We ran DFT (PBEsol) on Ta2HfB6 in No. 191 and found that its ΔEf is -0.8 eV per atom.